DFT results

- TiWS2Te2 [P-6m2]: PBEsol+DMFT electronic heat capacity coefficient 6.522 mJ/(mol K²)